Simulation summary

- rhombohedral Tl2MnTe3O12 [#166]: DFT (r2SCAN) electron mass m* in the basal (ab) plane 1.4 m_0, effective mass of electrons along the crystallographic c axis 0.82 m_0
- trigonal BaTiAs2O8 [#147]: M11-L calculated min. direct gap 3.217 eV
- trigonal Ge2As2Te5 [#164]: hybrid DFT (HSE06) calculated bandgap energy 0.5 eV
- rhombohedral In2Al5As4P3 [#160]: r2SCAN+D4 calculated min. direct gap 1.681 eV
- hexagonal Zr5BBi3 [#193]: DFT (r2SCAN) ε_2^inter(3 eV) 15, ε_2^inter(5 eV) 12
- rhombohedral Cs2Rb2CdSb2 [#166]: r2SCAN+rVV10 electron occupation of the 5p subshell per cesium atom 6.0, DOS-weighted average of E − E_VBM over occupied Cs 5p states -9.45 eV, electron occupation of the 4p subshell per rubidium atom 6.0, DOS-weighted average of E − E_VBM over occupied Rb 4p states -12.13 eV, electron occupation of the 4d subshell per cadmium atom 10, DOS-weighted average of E − E_VBM over occupied Cd 4d states -8.66 eV
- orthorhombic BaMnSnSe4 [#43]: r2SCAN+rVV10 shortest Mn–Se bond length 2.50 Å, shortest Sn–Se bond length 2.52 Å, shortest Ba–Se bond length 3.35 Å
- monoclinic SrCaTiGeO6 [#7]: hybrid DFT (HSE06) calculated lowest direct bandgap 4.64 eV, calculated band gap including spin-orbit coupling 4.63 eV
- tetragonal Ba2CaMg3Sn4 [#115]: DFT (r2SCAN) mean Bader basin volume V_Bader of Ba 31.0 Å³, mean Bader basin volume V_Bader of Ca 15.7 Å³, mean Bader basin volume V_Bader of Mg 9.3 Å³, mean Bader basin volume V_Bader of Sn 51.1 Å³
- orthorhombic KSn2Ge3 [#63], dilute P solute: DFT (r2SCAN) P solution enthalpy 0.08 eV, enthalpy of solution of P at saturation 0.71 eV, P-induced volume change per dopant atom -1.1 Å³, enthalpy of solution at saturation relative to that from the pure element 0.62 eV
- tetragonal ScPd5In4 [#123]: DFT (r2SCAN) main component V_zz of the EFG tensor at Sc 1.71 ×10²¹ V/m², scandium electric field gradient (EFG) asymmetry parameter 0.00, magnitude of e²qQ/h at the Sc site 9.08 MHz, highest pure quadrupole resonance frequency of scandium 1.95 MHz
- orthorhombic Bi2SeS2 [#71], holes: r2SCAN with spin–orbit coupling (remark: The undoped crystal's own electrons and holes change the coefficient by 10 μV/K or more up to 10¹⁹ per cm³ at 600 K and up to 10²⁰ at 900 K, and the second set's often at heavier doping and lower temperature too. Those values, of which some even have their sign reversed, hang on the gap, and on giving electrons and holes the same relaxation time. r2SCAN usually makes a gap too narrow. HSE06 gives these bands a gap of 0.41 eV) thermoelectric power at 300 K and a carrier density of 1e+18 cm⁻³ 444 uV/K, thermoelectric power at 300 K and a carrier density of 1e+19 cm⁻³ 259 uV/K, thermoelectric power at 300 K and a carrier density of 1e+20 cm⁻³ 118 uV/K, thermoelectric power at 300 K and a carrier density of 1e+21 cm⁻³ 43 uV/K